DFT results

formula  symmetry  system  method  cleavage energy [J m-2]
AlNbAs2Br2  Pm  two-dimensional structure, 1 layer  PBE+D3(BJ)  0.36